germanium-I, Bi_{Ge}–Ga_{Ge}; HSE06 (remark: shallow levels aren't counted); energetically favoured charge state throughout the gap: 0 e
InGaZnO₄ (indium gallium zinc oxide) in P2/m, point defect F_{O}, an ordered alloy; HSE06 (remark: shallow levels aren't counted); energetically favoured charge state throughout the gap: 1 e
diamond cubic elemental silicon, N_{Si}–Sb_{Si}; HSE06 (remark: shallow levels aren't counted); energetically favoured charge state throughout the gap: 0 e